Computed values

MgHg3S2Se2 [R3m] / PBEsol+D3(BJ) / formation energy from the elements: -0.52 eV/atom
MgCd5Cl12 [C2/m] / r2SCAN+rVV10 / formation energy from the elements: -1.56 eV/atom
Ba2FePbO6 [Fm-3m] / HSE12s (remark: not the ground state) / maximum local spin moment: 3.924 μB
Y4GeTe3 [Cmmm] / r2SCAN+rVV10 / interband ε2 at 3 eV: 5.8 / interband ε2 at 5 eV: 10
NaLa2OsO6 [P21/c] / DFT-r2SCAN / separation of the two highest valence bands in the VBM spin channel: 0.03 eV
CsTiF5 [Pnma] / r2SCAN+rVV10 / net magnetization: 0.00 Bohr magnetons per atom
Sc3AsTe3 [P63/m] / r2SCAN+rVV10 / total solar absorptance of an opaque surface: 65 % / visible light transmittance of a 10 nm film: 37 % / width of the hyperbolic region: 0.00 eV / avg. Im ε_inter for λ from 800 to 2500 nm: 4.6
TeSe2 [R-3m], Sb_Te, growth conditions giving the lowest defect formation energy / r2SCAN+rVV10 with HSE06 band edges (remark: further charges may be stable) / charge-state +1 formation energy (EF at the VB maximum): 0.01 eV / charge-state 0 formation energy (EF at the VB maximum): 0.26 eV / charge-state -1 formation energy (EF at the VB maximum): 0.51 eV
nickel(111) on top of lithium chloride (001) / r2SCAN+rVV10 (remark: this method failed a lab check: a work of adhesion's change between two substrates) / interfacial work of separation: 0.46 J/m^2 / work of adhesion (capped at twice the metal surface energy): 0.46 J/m^2 / angle of contact: 144 °
Ti2ZnN MAX phase / DFT-r2SCAN / 1D u_rms(Ti) at 0 K: 0.038 Å / 1D u_rms(Zn) at 0 K: 0.049 Å / 1D u_rms(N) at 0 K: 0.049 Å
CdC6O4Cl2·3H2O [C2/c], n-type carriers / r2SCAN + SOC (remark: The undoped crystal's own electrons and holes change the coefficient by 10 μV/K or more up to 10¹⁸ per cm³ at 900 K, and the second set's often at heavier doping and lower temperature too. Those values hang on the gap, and on giving electrons and holes the same relaxation time. r2SCAN usually makes a gap too narrow. HSE06 gives these bands a gap of 2.11 eV; The electrons are so heavy that they may hop rather than move in bands, which the calculation assumes) / thermopower at 300 K for a doping level of 1e+18 cm⁻³: -679 μV/K / thermopower at 300 K for a doping level of 1e+19 cm⁻³: -481 μV/K / thermopower at 300 K for a doping level of 1e+20 cm⁻³: -283 μV/K
Sc3N2S [P-3m1] / r2SCAN+rVV10, with independent particles / film k at 193 nm: 1.63 / thin-film refractive index (n) at λ = 193 nm: 2.33
hafnium disulphide (HfS2) [R-3m], holes / r2SCAN + SOC (remark: The undoped crystal's own electrons and holes change the coefficient by 10 μV/K or more up to 10¹⁸ per cm³ at 900 K, and the second set's often at heavier doping and lower temperature too. Those values hang on the gap, and on giving electrons and holes the same relaxation time. r2SCAN usually makes a gap too narrow. HSE06 gives these bands a gap of 1.80 eV) / peak thermoelectric power factor per relaxation time at 300 K: 13 ×10¹⁰ W/(m K² s) / peak thermoelectric power factor per relaxation time at 600 K: 31 ×10¹⁰ W/(m K² s) / peak thermoelectric power factor per relaxation time at 900 K: 52 ×10¹⁰ W/(m K² s)
ZrTi2Co3 [P4/mmm] / DFT-r2SCAN / unscreened Drude plasma frequency ħω_p: 4.10 eV / unscreened plasma energy (minimum over polarisation directions): 3.17 eV / lowest plasmon excitation energy: 15.78 eV / total solar absorptance of an opaque surface: 47 % / visible light transmittance of a 10 nm film: 21 % / width of the hyperbolic region: 0.00 eV
lecontite (NH4NaSO4·2H2O) / r2SCAN+rVV10 (remark: without LO-TO splitting) / highest Γ-point phonon frequency: 3595 1/cm
gallium antimonide (100)/cubic cadmium selenide (100), lattice match 3 / DFT-HSE06 / valence band offset Ev(GaSb) − Ev(CdSe): 1.22 eV